Q: What does r2SCAN+rVV10 give for As–Sb–Se–S glass (20 at.% As, 22 at.% Sb, 26 at.% Se and 32 at.% S) (remark: a learned potential made the glass)?
A: The density is 4.29 g/cm³.

Task: estimate the r2SCAN result for vanadium molybdenum silicide (VMo5Si2) [P-4m2].
Answer: mean Bader basin volume (V) 10.1 Å³, mean Bader basin volume (Mo) 14.9 Å³ and mean Bader basin volume (Si) 14.9 Å³

Task: estimate the r2SCAN result for NaY3SiS7 [P6_3] (evaluated at temperature T = 600 K).
Answer: frequency below which heat is carried in 100 nm grains (50%) 53 cm-1 and frequency below which heat is carried in 100 nm grains (90%) 153 cm-1

Task: estimate the r2SCAN result for intermetallic Zr2GaSn [P2_1/m] (remark: metallic, and in good metals electrons carry most of the heat).
Answer: bulk over shear modulus 1.87, longitudinal sound speed 5.15 km/s, transverse sound speed 2.88 km/s, mean sound speed 3.20 km/s, Debye temperature 345 K and minimum lattice thermal conductivity 0.80 W/(m K)